DFT results

Within B3LYP, Ca1 Cu32 O32 Sr15 (P4̄m2, No. 115) is found to have a net moment per formula unit of 0.00 μB.

Within DFT-HSE06, Ba2MnVO6 (Pmm2) (remark: another spin order may be lower) is found to have a net moment per formula unit of 3.28 μB.

Within r2SCAN+rVV10, VTeSe (P3m1) (remark: the magnetic order is undecided) is found to have a net moment per formula unit of 1.24 μB.

Within DFT-r2SCAN, S2 Se1 Tl2 (Imm2, No. 44) is found to have a net moment per formula unit of 0.00 μB.

Within DFT-PBEsol, Bi2 Fe1 O6 Ru1 (R3̄m, No. 166) (remark: another spin order may be lower) is found to have a net moment per formula unit of 6.0 μB.

Within r2SCAN+rVV10, CaPb2TeO6 (R-3) is found to have a net moment per formula unit of 0.00 μB.

Within DFT-r2SCAN, Ga1 Na1 Te2 (I4/mcm, No. 140) is found to have a net moment per formula unit of 0.00 μB.

Within WC, CsCl-type CoSi (Pm-3m) is found to have a net moment per formula unit of 0.48 μB.